With DFT (r2SCAN), we obtain for monoclinic V$_2$HfSrO$_8$ in C2/m (remark: without LO-TO splitting) a top optical phonon of 973 cm⁻¹.
Calculations on monoclinic Sn$_3$Au$_8$Sr$_2$Ba in C2/m with DFT (r2SCAN) yield an electrons per atom (filled shells, Sn 5p) of 3.1 and a band centre from the Fermi level (filled shells, Sn 5p) of -3.18 eV.
Calculations on Eu2Ta2O7Cl2 in C2/m with hybrid DFT (HSE06) yield a calculated band gap of 2.77 eV.
Calculations on Au2ZnGa2 in P63/mmc with DFT (r2SCAN) yield a states at the Fermi level of 0.32 per eV per atom.
Calculations on tetragonal Ni$_2$CaSiP in P4/nmm with DFT (r2SCAN) yield a unscreened plasma energy of free electrons of 4.97 eV, a lowest plasmon of 17.43 eV, a plasmonic quality −ε1/ε2 at 633 nm of 0.40, a sunlight absorbed by an opaque piece of 40 %, a daylight through a 10 nm film of 40 % and a width of hyperbolic range of 0.00 eV.
Calculations on trigonal GaInTeO$_6$ in P$\bar{3}$1c (600 K) with DFT (r2SCAN) yield a lattice thermal conductivity (a) of 6.6 W/(m K), a lattice thermal conductivity (b) of 6.6 W/(m K) and a lattice thermal conductivity (c) of 6.1 W/(m K).
Calculations on the TiN(001)/olivine-structured BeAl$_2$O$_4$(100) interface with r2SCAN+rVV10 yield a spacing of 2.06 Å.
Calculations on Li replacing Ca in olivine-type Ca$_2$SiS$_4$ (Wyck. 4a, frac. coords. 0 0 0) with r2SCAN with HSE06 band edges yield an emission width at 300 K (electron capture at charge 0) of 0.52 eV.
With r2SCAN+rVV10, we obtain for a hexagonal Ti(0001)/hexagonal Mg(0001) junction, fit 4 a work of separation of 2.56 J/m², a shortest distance across of 2.77 Å and a contact potential of 0.870 eV.
With r2SCAN+rVV10, we obtain for tetragonal CdLiRbTe$_2$ in I$\bar{4}$m2 an energy of formation of -1.02 eV per atom.
With HSE06+BSE, we obtain for monoclinic C$_8$H$_7$AsO$_2$ in P2$_1$ a binding energy of the lowest direct exciton of 2.580 eV and an energy of the lowest bright exciton of 2.518 eV.
With DFT (PBEsol), we obtain for rhombohedral Ti$_2$WV$_2$ in R$\bar{3}$m a resistivity at 300 K of 48.9 μΩ cm.
With DFT (r2SCAN), we obtain for monoclinic Bi$_3$AgLi$_2$Se$_6$ in C2/m a volume of 24.6 Å³ per atom.
Calculations on Mn replacing Nb in rock salt NbC in Fm$\bar{3}$m (sublattice concentration 1/16) with DFT (PBEsol) (remark: doubtful) yield a substitution energy of 2.68 eV.
Calculations on tetragonal Ru$_4$Mg$_4$Y$_5$ in I4/m with DFT (r2SCAN) yield a volume of 21.3 Å³ per atom.
Calculations on tetragonal Ga$_3$Rh$_2$Fe in P4/mmm with DFT (PBEsol) (remark: without LO-TO splitting) yield a top optical phonon of 271 cm⁻¹.
With r2SCAN+rVV10 with HSE06 band edges, we obtain for F replacing Te in orthorhombic SnCdCu$_2$Te$_2$S$_2$ in Fmm2 (in the growth environment that most promotes this defect) a formation energy with Fermi level at valence band top (charge +1) of 0.74 eV and a formation energy with Fermi level at valence band top (charge -1) of 1.20 eV.
Calculations on rhombohedral Ta$_2$CSe$_2$ in R$\bar{3}$m with r2SCAN+rVV10 yield a wavelength (dip in reflectance) of 480 nm and a reflectance (dip in reflectance) of 31 %.
With DFT (r2SCAN), we obtain for trigonal Rb$_2$GeF$_6$ a bulk modulus of 30 GPa.
With r2SCAN+rVV10, we obtain for monoclinic BaGeSiS$_4$(110) in P2$_1$/m (S termination above S and BaGe) a surface energy of 0.37 J/m².
Calculations on cubic MgPo in F$\bar{4}$3m with r2SCAN+rVV10 yield a lattice thermal conductivity along a at 300 K by the Boltzmann equation in r2SCAN of 8.27 W/(m K), a lattice thermal conductivity along b at 300 K by the Boltzmann equation in r2SCAN of 8.27 W/(m K), a lattice thermal conductivity along c at 300 K by the Boltzmann equation in r2SCAN of 8.27 W/(m K), a free path beyond which half of the heat is carried at 300 K by the Boltzmann equation in r2SCAN of 333.3 nm, a mean lattice thermal conductivity with one isotope of each element at 300 K by the Boltzmann equation in r2SCAN of 8.28 W/(m K) and a share of the heat-carrying phonons' scattering that is by four-phonon collisions at 300 K by the Boltzmann equation in r2SCAN of 25.0 %.
With PBE0, we obtain for bütschliite K$_2$CaC$_2$O$_6$ an energy of formation of -2.09 eV per atom.
With DFT (PBEsol), we obtain for orthorhombic ordered K$_2$Si$_{0.5}$Ge$_{0.5}$P$_2$ in I222 (+1% axial strain in the [001] direction) a lowest optical phonon at the zone centre (negative if imaginary) of 76.45 cm⁻¹, a mean electronic relative permittivity of 5.905 and a long-wavelength refractive index (mean over directions) of 2.430.
Calculations on triclinic Mn$_2$LiO$_3$ in P1 with r2SCAN+U yield a volume of 9.8 Å³ per atom.